Computed values

## CuLa<sub>3</sub>S<sub>7</sub>Si(10-10) surface (P6<sub>3</sub>, hexagonal), S termination above S and La
r2SCAN results
tensile surface stress τ averaged over in-plane directions: 0.6 N/m

## Ru<sub>3</sub>W(0 1 0) surface (Pmmn, orthorhombic), a half layer of Ru termination above WRu
r2SCAN results
tensile surface stress τ averaged over in-plane directions: 2.1 N/m

## Ho<sub>2</sub>InNi<sub>2</sub>(0 0 1) surface (Cmmm, orthorhombic), a half layer of Ho termination above Ni<sub>2</sub>In
r2SCAN results
tensile surface stress τ averaged over in-plane directions: 1.0 N/m

## La4Co3MnO12 (P-1), (1-12) surface, ending in 4 O over O
r2SCAN results
tensile surface stress τ averaged over in-plane directions: 0.4 N/m

## Co<sub>2</sub>GdSi<sub>2</sub>(1 0 1) surface (I4/mmm, tetragonal), a half layer of Gd termination above Co
r2SCAN results
tensile surface stress τ averaged over in-plane directions: 0.5 N/m

## hexagonal Sb<sub>2</sub>Te(01-12) surface, Sb termination above Sb and Te
r2SCAN+rVV10 results
tensile surface stress τ averaged over in-plane directions: 0.4 N/m

## HfInMgRh(1 0 0) surface (P4mm, tetragonal), a half layer of MgHf termination above RhIn
r2SCAN results
tensile surface stress τ averaged over in-plane directions: 1.0 N/m

## BiO<sub>6</sub>SrTa(10-10) surface (P-31c, trigonal), Bi (out of BiTa) termination above a half layer of O, a half layer of O, Ta (out of BiTa) and Sr<sub>2</sub>O<sub>4</sub>
r2SCAN results
tensile surface stress τ averaged over in-plane directions: 0.5 N/m

## delafossite AgO<sub>2</sub>Yb(0001) surface, a half layer of Ag termination above O
r2SCAN results
tensile surface stress τ averaged over in-plane directions: 0.4 N/m

## HfTaN (P4/nmm), (001) surface, ending in N over Hf
r2SCAN results
tensile surface stress τ averaged over in-plane directions: 5.0 N/m

## F<sub>2</sub>NiPt(01-111) surface (R-3m, rhombohedral), a half layer of Pt termination above F
r2SCAN+rVV10 results
tensile surface stress τ averaged over in-plane directions: -1.0 N/m

## Sb<sub>3</sub>Tb<sub>5</sub>(0001) surface (P6<sub>3</sub>/mcm, hexagonal), a half layer of Tb termination above Tb<sub>3</sub>Sb<sub>3</sub>
r2SCAN+rVV10 results
tensile surface stress τ averaged over in-plane directions: 1.0 N/m

## ErOs<sub>2</sub>(10-10) surface (P6<sub>3</sub>/mmc, hexagonal), Er<sub>2</sub>Os termination above 2 Os
r2SCAN results
tensile surface stress τ averaged over in-plane directions: 3.4 N/m

## Ag<sub>4</sub>Cu<sub>3</sub>F<sub>10</sub>(1 0 2) surface (I4/mmm, tetragonal), CuF<sub>2</sub> termination above AgF, AgF, CuF<sub>2</sub> and AgF
r2SCAN results
tensile surface stress τ averaged over in-plane directions: 0.5 N/m

## Ti3CN2 (Immm), (001) surface, ending in half a plane of TiC over TiN
r2SCAN results
tensile surface stress τ averaged over in-plane directions: 1.5 N/m

## ThTe2I2 (C2/m), (11-2) surface, ending in TeI over Th
r2SCAN+rVV10 results
tensile surface stress τ averaged over in-plane directions: 0.1 N/m

## SiTa(1 1 0) surface (Immm, orthorhombic), Si termination above 2 Ta
r2SCAN results
tensile surface stress τ averaged over in-plane directions: 0.7 N/m

## AlFe<sub>2</sub>Ge(1 1 1) surface (P4/mmm, tetragonal), AlFe2Ge termination above AlFe2Ge
r2SCAN results
tensile surface stress τ averaged over in-plane directions: 1.7 N/m

## Li2Pt (P6/mmm), (11-20) surface, ending in half a plane of Li2Pt over Li2Pt
r2SCAN results
tensile surface stress τ averaged over in-plane directions: 0.5 N/m

## NbRh<sub>2</sub>(0 1 0) surface (Cmmm, orthorhombic), Rh termination above Nb
r2SCAN results
tensile surface stress τ averaged over in-plane directions: 3.7 N/m

## KOTl(0 0 1) surface (C2/m, monoclinic), K termination above O
r2SCAN results
tensile surface stress τ averaged over in-plane directions: 0.3 N/m

## Sr3V2O8 (R-3m), (0001) surface, ending in Sr over 3 O
r2SCAN results
tensile surface stress τ averaged over in-plane directions: 0.0 N/m

## SrNi2Sb2 (I4/mmm), (101) surface, ending in half a plane of Sr over Ni
r2SCAN results
tensile surface stress τ averaged over in-plane directions: 0.9 N/m

## CCoDy(1 0 1) surface (P4<sub>2</sub>/mmc, tetragonal), a half layer of Co termination above Dy
r2SCAN results
tensile surface stress τ averaged over in-plane directions: 2.0 N/m

## B<sub>2</sub>GaLi<sub>3</sub>O<sub>6</sub>(0 1 1) surface (P-1, triclinic), Li termination above LiO<sub>2</sub>
r2SCAN results
tensile surface stress τ averaged over in-plane directions: 0.0 N/m

## rock-salt CZr(1 1 0) surface, a half layer of CZr termination above CZr
r2SCAN results
tensile surface stress τ averaged over in-plane directions: 0.8 N/m

## CMg<sub>4</sub>N<sub>4</sub>(1 0 2) surface (Pnma, orthorhombic), N (out of MgCN<sub>5</sub>) termination above C (out of MgC), Mg (out of MgC), Mg, MgN, MgCN<sub>4</sub> (out of MgCN<sub>5</sub>) and 2 N
r2SCAN results
tensile surface stress τ averaged over in-plane directions: -0.1 N/m

## Y6RuRh5 (Cmmm), (010) surface, ending in Y2Rh2 over Y2RuRh
r2SCAN results
tensile surface stress τ averaged over in-plane directions: 1.9 N/m

## LaNi2As2 (P4/nmm), (112) surface, ending in NiAs over La2Ni2As2
r2SCAN results
tensile surface stress τ averaged over in-plane directions: 0.6 N/m

## S<sub>3</sub>TaTl(1 0 1) surface (Pnma, orthorhombic), S termination above Tl
r2SCAN results
tensile surface stress τ averaged over in-plane directions: 0.3 N/m

## BaFMnSb(1 0 1) surface (P4/nmm, tetragonal), Ba termination above MnF
r2SCAN+rVV10 results
tensile surface stress τ averaged over in-plane directions: -0.1 N/m

## C<sub>24</sub>H<sub>20</sub>BNa(1 0 0) surface (I-42m, tetragonal), 2 H termination above 2 H, 2 C, 2 H, 2 C, 2 C and 2 C
r2SCAN+rVV10 results
tensile surface stress τ averaged over in-plane directions: 0.0 N/m